Computed values

compound & symmetry & method & result \\
\hline
MnP-type CoP & - & r²SCAN & field gradient Vzz (Co) 0.63 ×10²¹ V/m²; field gradient's asymmetry (Co) 0.10; quadrupole coupling size (Co) 6.36 MHz; highest NQR line (Co) 1.36 MHz; field gradient Vzz (P) 4.59 ×10²¹ V/m²; field gradient's asymmetry (P) 0.89 \\
Ge1 La2 S1 & R-3m, no. 166 & r2SCAN+rVV10 & field gradient Vzz (La) 1.26 ×10²¹ V/m²; field gradient's asymmetry (La) 0.00; quadrupole coupling size (La) 6.28 MHz; highest NQR line (La) 1.35 MHz; field gradient Vzz (Ge) -0.22 ×10²¹ V/m²; field gradient's asymmetry (Ge) 0.00 \\
Ba1 F6 Ru1 & R-3m, no. 166 & r²SCAN & field gradient Vzz (Ba) 4.69 ×10²¹ V/m²; field gradient's asymmetry (Ba) 0.72; quadrupole coupling size (Ba) 26.8 MHz; highest NQR line (Ba) 14.5 MHz; field gradient Vzz (Ru) 24.7 ×10²¹ V/m²; field gradient's asymmetry (Ru) 0.46 \\
Ag2 Br6 Ge1 K2 & C2/m, no. 12 & r2SCAN+rVV10 & field gradient Vzz (Ge) 2.57 ×10²¹ V/m²; field gradient's asymmetry (Ge) 0.20; quadrupole coupling size (Ge) 12.2 MHz; highest NQR line (Ge) 2.02 MHz \\
Ag4 Bi1 Sn3 Sr2 & P-4m2, no. 115 & r²SCAN & field gradient Vzz (Sr) 1.90 ×10²¹ V/m²; field gradient's asymmetry (Sr) 0.30; quadrupole coupling size (Sr) 14.0 MHz; highest NQR line (Sr) 2.31 MHz; field gradient Vzz (Bi) -36.2 ×10²¹ V/m²; field gradient's asymmetry (Bi) 0.00 \\
Cr1 Mg6 O8 Zn1 & P4/mmm, no. 123 & r2SCAN+U & field gradient Vzz (Zn) -0.77 ×10²¹ V/m²; field gradient's asymmetry (Zn) 0.00; quadrupole coupling size (Zn) 2.28 MHz; highest NQR line (Zn) 0.684 MHz \\
V3SCl7 & Cm & r2SCAN+U+rVV10 & field gradient Vzz (S) 0.68 ×10²¹ V/m²; field gradient's asymmetry (S) 0.59; quadrupole coupling size (S) 1.15 MHz; highest NQR line (S) 0.605 MHz \\
Al1 Pd1 Ru1 Sc1 & P4mm, no. 99 & r²SCAN & field gradient Vzz (Sc) 1.03 ×10²¹ V/m²; field gradient's asymmetry (Sc) 0.00; quadrupole coupling size (Sc) 5.50 MHz; highest NQR line (Sc) 1.18 MHz; field gradient Vzz (Ru) 2.68 ×10²¹ V/m²; field gradient's asymmetry (Ru) 0.00 \\
Ga1 Li3 Rb2 S4 & Ibam, no. 72 & r²SCAN & field gradient Vzz (Rb) -0.81 ×10²¹ V/m²; field gradient's asymmetry (Rb) 0.99; quadrupole coupling size (Rb) 2.62 MHz; highest NQR line (Rb) 1.51 MHz; field gradient Vzz (Ga) 1.09 ×10²¹ V/m²; field gradient's asymmetry (Ga) 0.25 \\
YMnCo & Imma & r²SCAN & field gradient Vzz (Y) -0.67 ×10²¹ V/m²; field gradient's asymmetry (Y) 0.94; field gradient Vzz (Mn) -6.49 ×10²¹ V/m²; field gradient's asymmetry (Mn) 0.14; quadrupole coupling size (Mn) 51.8 MHz; highest NQR line (Mn) 15.5 MHz \\
Ag2 Ca4 In1 & P6$_3$/mmc, no. 194 & r²SCAN & field gradient Vzz (Ag) 6.79 ×10²¹ V/m²; field gradient's asymmetry (Ag) 0.00; field gradient Vzz (In) 15.6 ×10²¹ V/m²; field gradient's asymmetry (In) 0.00; quadrupole coupling size (In) 292 MHz; highest NQR line (In) 48.7 MHz \\
LiNp2I8 & P-1 & r2SCAN+rVV10 & field gradient Vzz (Li) -0.116 ×10²¹ V/m²; field gradient's asymmetry (Li) 0.93; quadrupole coupling size (Li) 0.112 MHz; highest NQR line (Li) 0.064 MHz \\